DFT results

[r2SCAN + SOC] HfSe2 (R-3m) (remark: The undoped crystal's own electrons and holes change the coefficient by 10 μV/K or more up to 10¹⁸ per cm³ at 600 K and up to 10¹⁹ at 900 K, and the second set's often at heavier doping and lower temperature too. Those values hang on the gap, and on giving electrons and holes the same relaxation time. r2SCAN usually makes a gap too narrow. HSE06 gives these bands a gap of 0.83 eV): intrinsic a-axis thermopower at 300 K = 167 μV K⁻¹, intrinsic a-axis thermopower at 600 K = 15 μV K⁻¹, intrinsic a-axis thermopower at 900 K = -40 μV K⁻¹, Seebeck coefficient along c at zero doping and T = 300 K = -658 μV K⁻¹, Seebeck coefficient along c at zero doping and T = 600 K = -246 μV K⁻¹, Seebeck coefficient along c at zero doping and T = 900 K = -87 μV K⁻¹